DFT results

GaSe(0001) [P63/mmc] deposited on hexagonal CdS(11-20) / r²SCAN+rVV10 with HSE06 band edges / valence band discontinuity ΔEv (positive if higher in GaSe) 0.932 eV / conduction band discontinuity ΔEc (positive if higher in GaSe) 0.535 eV
orthorhombic Ba2ZnSb2(010) deposited on cubic AlSb(110) / r²SCAN+rVV10 with HSE06 band edges / valence band discontinuity ΔEv (positive if higher in Ba2ZnSb2) 0.168 eV / conduction band discontinuity ΔEc (positive if higher in Ba2ZnSb2) -0.771 eV
C-type Gd2O3(110) deposited on chalcopyrite CuBS2(101) / r²SCAN+rVV10 with HSE06 band edges (remark: 4f levels left out) / valence band discontinuity ΔEv (positive if higher in Gd2O3) -1.72 eV / conduction band discontinuity ΔEc (positive if higher in Gd2O3) 0.932 eV
Pbca ZnSb(100) on Fd-3m Ge(100) / r²SCAN+rVV10 with HSE06 band edges / valence band discontinuity ΔEv (positive if higher in ZnSb) -0.149 eV
tetragonal CuGaTe2(103) deposited on cubic LiBr(100) / r²SCAN+rVV10 with HSE06 band edges / valence band discontinuity ΔEv (positive if higher in CuGaTe2) 2.84 eV / conduction band discontinuity ΔEc (positive if higher in CuGaTe2) -2.10 eV
F-43m ZnS(110) on R3m GeTe(11-20) / r²SCAN+rVV10 with HSE06 band edges / valence band discontinuity ΔEv (positive if higher in ZnS) -1.73 eV / conduction band discontinuity ΔEc (positive if higher in ZnS) 0.97 eV
rock-salt MgO(100) deposited on rhombohedral KPrTe2(10-14) / r²SCAN+rVV10 with HSE06 band edges (remark: 4f levels left out) / valence band discontinuity ΔEv (positive if higher in MgO) -2.35 eV / conduction band discontinuity ΔEc (positive if higher in MgO) 2.74 eV
P21/c BaO2H2(001) on P63mc GaN(10-10) / r²SCAN+rVV10 with HSE06 band edges / valence band discontinuity ΔEv (positive if higher in BaO2H2) -1.77 eV / conduction band discontinuity ΔEc (positive if higher in BaO2H2) 1.51 eV
Ia-3 Gd2O3(110) on P42/mnm TiO2(100) / r²SCAN+rVV10 with HSE06 band edges (remark: 4f levels left out) / valence band discontinuity ΔEv (positive if higher in Gd2O3) -0.306 eV / conduction band discontinuity ΔEc (positive if higher in Gd2O3) 1.71 eV
orthorhombic RuAs2(101) deposited on tetragonal BaO2(001) / r²SCAN+rVV10 with HSE06 band edges / valence band discontinuity ΔEv (positive if higher in RuAs2) 1.75 eV / conduction band discontinuity ΔEc (positive if higher in RuAs2) -1.10 eV
orthorhombic MgSiN2(010) deposited on tetragonal BaWO4(101) / r²SCAN+rVV10 with HSE06 band edges / valence band discontinuity ΔEv (positive if higher in MgSiN2) 2.35 eV / conduction band discontinuity ΔEc (positive if higher in MgSiN2) 1.73 eV
hexagonal SrAgP(10-12) deposited on tetragonal MgAs4(101) / r²SCAN+rVV10 with HSE06 band edges / valence band discontinuity ΔEv (positive if higher in SrAgP) 0.73 eV / conduction band discontinuity ΔEc (positive if higher in SrAgP) 0.27 eV
I-42d AgInSe2(103) on I-42d CuAlTe2(103), fit 2 / r²SCAN+rVV10 with HSE06 band edges (remark: not checked against measurements) / valence band discontinuity ΔEv (positive if higher in AgInSe2) -0.45 eV / conduction band discontinuity ΔEc (positive if higher in AgInSe2) -1.68 eV
monoclinic Ta2O5(100) deposited on monoclinic ZrSe3(001) / r²SCAN+rVV10 with HSE06 band edges / valence band discontinuity ΔEv (positive if higher in Ta2O5) -2.61 eV / conduction band discontinuity ΔEc (positive if higher in Ta2O5) 1.13 eV
hexagonal AlN(11-20) deposited on orthorhombic Ag2BaSnSe4(001) / r²SCAN+rVV10 with HSE06 band edges / valence band discontinuity ΔEv (positive if higher in AlN) -1.89 eV / conduction band discontinuity ΔEc (positive if higher in AlN) 2.88 eV
orthorhombic AlInN2(100) [wurtzite (11-20)] deposited on trigonal CaZn2As2(10-11) / r²SCAN+rVV10 with HSE06 band edges / valence band discontinuity ΔEv (positive if higher in AlInN2) -1.96 eV / conduction band discontinuity ΔEc (positive if higher in AlInN2) -0.659 eV
cubic GaSb(100) deposited on chalcopyrite ZnSnSb2(100), lattice match 3 / r²SCAN+rVV10 with dielectric-dependent hybrid r²SCAN band edges (remark: not checked against measurements) / valence band discontinuity ΔEv (positive if higher in GaSb) -0.12 eV / conduction band discontinuity ΔEc (positive if higher in GaSb) 0.14 eV
cubic ZrOS(110) deposited on C-type Tm2O3(110) / r²SCAN+rVV10 with HSE06 band edges (remark: 4f levels left out) / valence band discontinuity ΔEv (positive if higher in ZrOS) 1.63 eV / conduction band discontinuity ΔEc (positive if higher in ZrOS) -0.532 eV
rhombohedral Al2O3(0001) deposited on orthorhombic SrCaGe(001) / r²SCAN+rVV10 with HSE06 band edges / valence band discontinuity ΔEv (positive if higher in Al2O3) -6.19 eV / conduction band discontinuity ΔEc (positive if higher in Al2O3) 1.14 eV
tetragonal Ga2AsP(100) [zincblende (110)] deposited on tetragonal InGaP2(100) [zincblende (110)] / r²SCAN+rVV10 with HSE06 band edges (remark: not checked against measurements) / valence band discontinuity ΔEv (positive if higher in Ga2AsP) 0.19 eV / conduction band discontinuity ΔEc (positive if higher in Ga2AsP) 0.17 eV
P63/mmc MoS2(0001) on C2/c Nb2O5(100) / r²SCAN+rVV10 with HSE06 band edges / valence band discontinuity ΔEv (positive if higher in MoS2) 2.72 eV / conduction band discontinuity ΔEc (positive if higher in MoS2) 0.06 eV
F-43m SiGe(110) on Pmc21 AlInN2(100) [wurtzite (11-20)] / r²SCAN+rVV10 with HSE06 band edges / valence band discontinuity ΔEv (positive if higher in SiGe) 1.67 eV / conduction band discontinuity ΔEc (positive if higher in SiGe) 0.16 eV
P42/nmc HfO2(100) on F-43m InP(110) / r²SCAN+rVV10 with HSE06 band edges / valence band discontinuity ΔEv (positive if higher in HfO2) -2.95 eV / conduction band discontinuity ΔEc (positive if higher in HfO2) 1.97 eV
orthorhombic ScAlN2(110) [wurtzite (10-10)] deposited on rhombohedral RbLaO2(0001) / r²SCAN+rVV10 with HSE06 band edges / valence band discontinuity ΔEv (positive if higher in ScAlN2) -2.16 eV / conduction band discontinuity ΔEc (positive if higher in ScAlN2) -2.70 eV